Simulation summary

- Li2ZrN2 (P-3m1), -1.6% biaxial strain in the (0001) plane: DFT (LDA) CBM effective mass 0.61 m_e
- half-Heusler HfPtGe (F-43m, No. 216), under uniaxial strain of +1.6% in the [001] direction: DFT-PBEsol (remark: doubtful) CBM effective mass 1.01 m_e
- SrHfS3 (Pnma): r2SCAN+rVV10 CBM effective mass 0.54 m_e
- 6H-silicon carbide (P6_3mc, No. 186), [0001] axis strained by +3%, remaining dimensions unchanged: GFN1-xTB (tight binding) CBM effective mass 0.63 m_e [experimental value: unstrained SiC (6H, P63mc): electron mass 0.69 m_e]
- cesium hexafluoroantimonate (R-3, No. 148): DFT-r2SCAN CBM effective mass 0.87 m_e
- vacancy-ordered double perovskite cesium hexachlorostannate (Fm-3m, No. 225), (001) plane strained biaxially by +1%: AM05 CBM effective mass 0.68 m_e
- alpha-GeTe (R3m): DFT-r2SCAN CBM effective mass 0.19 m_e
- CsKH6SnO6 (R3): DFT-r2SCAN CBM effective mass 0.43 m_e
- cubic boron phosphide, (001) plane strained biaxially by -1.2%: PBEsol+D3(BJ) CBM effective mass 0.31 m_e [experimental value: unstrained BP (zincblende, F-43m): electron mass 0.67 m_e (300 K)]
- La3YO6 (Pm, No. 6): DFT-PBEsol CBM effective mass 1.23 m_e
- HfPdSi (F-43m, No. 216): DFT-PBEsol CBM effective mass 0.65 m_e
- ScAlGaN3 (P3m1, No. 156): DFT-PBE CBM effective mass 0.47 m_e
- SnWO5 (Pmc2_1, No. 26): PBE+U CBM effective mass 0.53 m_e
- BiSiTe3 (R-3, No. 148): DFT-r2SCAN CBM effective mass 0.17 m_e
- Ba3CdF8 (Pm-3m): GLLB-SC CBM effective mass 0.79 m_e
- LiNCO (R3m, No. 160): DFT-r2SCAN CBM effective mass 0.69 m_e